DFT results

rev-vdW-DF2 gives zinc blende WC a unit-cell volume (Z = 4) of 102.7 Å³.
r2SCAN+rVV10 predicts that FeTe (Cmme) has a unit-cell volume (8 atoms) of 201.1 Å³ and a volume per atom of 25.14 Å³.
HSE06+D3(BJ) gives Ga2TeSe4 (C2/m) a unit-cell volume of 343.7 Å³ and a number of atoms in the cell of 14.
vdW-DF-cx predicts that CaSnS2 (R-3m) has a unit-cell volume (hexagonal axes, 12 atoms) of 284.0 Å³ and a volume per atom of 23.67 Å³.
r2SCAN+D3(BJ) predicts that SrCaHf2N4 (P4mm) has a unit-cell volume of 128.1 Å³, a number of formula units Z of 1 and a volume per atom of 16.02 Å³.
r2SCAN+U+rVV10 gives In2Cu2O5 (Pna21) a unit-cell volume (Z = 4) of 424.1 Å³ and a volume per atom of 11.78 Å³.
r2SCAN gives ordered Cu3Ga0.25Al0.75 (P4/mmm) a unit-cell volume (16 atoms) of 193.4 Å³.
GFN1-xTB (tight binding) predicts that rock salt AlP has a unit-cell volume of 138.8 Å³ and a number of formula units Z of 4.
HSE06+D3 gives LiCsSO4 (Pnma) a unit-cell volume (28 atoms) of 436.5 Å³.
PBEsol predicts that SnNi2Pd2Si3 (Pm) has a unit-cell volume of 117.5 Å³ and a number of formula units Z of 1.
HSE06 gives zinc-blende CdTe (F-43m) a unit-cell volume (Z = 4) of 284.0 Å³.
PBEsol predicts that Cu8V (I4/mmm) has a unit-cell volume of 211.0 Å³ and a number of atoms in the cell of 18.